InGaAsSb [R3m] / PET-OMat-S (machine-learned potential) / cell volume V (hexagonal axes) 362.1 Å³ / number of atoms in the cell 12
Cs3KMoWO8 [P3m1] / DFT-PBEsol / cell volume V (14 atoms) 300.9 Å³ / volume per atom 21.49 Å³